Computed values

As1 Au1 Ca1 (space group I41md, tetragonal)
functional: mBEEF
conventional cell volume (12 atoms): 276.3 Å³

CeS (space group Fm-3m)
functional: DFT (PBEsol)
conventional cell volume (8 atoms): 175.5 Å³

Ni3 Rh2 (space group Immm, orthorhombic)
functional: hybrid DFT (HSE06)
remark: doubtful: the cell isn't fully relaxed
conventional cell volume (10 atoms): 124.4 Å³

As1 La1 O3 (space group Pm-3m, cubic)
functional: r2SCAN+rVV10
conventional cell volume (Z = 1): 66.55 Å³

Ag1 Pt2 Zn1 (space group P4/mmm, tetragonal)
functional: PET-OMat-S (machine-learned potential)
conventional cell volume (Z = 1): 62.33 Å³

vacancy-ordered double perovskite Rb2TiCl6
functional: PET-MAD-S 1.6 (machine-learned potential)
conventional cell volume (36 atoms): 1004 Å³
volume per atom: 27.89 Å³

Sn4SSe7 (space group P3m1)
functional: BEEF-vdW
conventional cell volume: 350.1 Å³
number of atoms in the cell: 12
volume per atom: 29.18 Å³

Hf5 Sb2 Sn1 (space group I4/mcm, tetragonal)
functional: SevenNet-l3i5 (machine-learned potential)
conventional cell volume: 697.6 Å³
number of formula units Z: 4

Cd4 S1 Se1 Te2 (space group C2/m, monoclinic)
functional: PET-OMat-S (machine-learned potential)
conventional cell volume: 408.5 Å³
number of formula units Z: 2

Al2 As1 Bi3 Ga2 (space group Fmm2, orthorhombic)
functional: PET-OMat-S (machine-learned potential)
conventional cell volume: 987.7 Å³
number of atoms in the cell: 32

Mg1 Se6 Sr5 (space group C2/m, monoclinic)
functional: DFT (PBEsol)
conventional cell volume (24 atoms): 676.6 Å³
volume per atom: 28.19 Å³

In2 O4 Sr1 (space group I4/mmm, tetragonal)
functional: r2SCAN+D3(BJ)
conventional cell volume (Z = 2): 191.9 Å³

H6 K2 Pd1 (space group Fm-3m, cubic)
functional: WC
conventional cell volume (36 atoms): 525.7 Å³

Ir1 Ti3 (space group Fm-3m, cubic)
functional: DFT (PBEsol)
conventional cell volume: 239.8 Å³
number of formula units Z: 4

Al12 Au7 Y2 (space group P-3, trigonal)
functional: DFT (r2SCAN)
conventional cell volume (Z = 1): 381.4 Å³
volume per atom: 18.16 Å³

Cl4 Mn1 Na2 (space group Pbam, orthorhombic)
functional: DFT (PBE)
conventional cell volume: 326.1 Å³
number of formula units Z: 2